With DFT (PBE), we obtain for In substituting for Ga in wurtzite GaN (P63mc) (1 in 18) a lattice constant a of 3.239 Å, a lattice constant c of 5.276 Å, a mean distance from the doped site to its 4 nearest neighbours of 2.133 Å and a change in volume per atom of 1.782 %.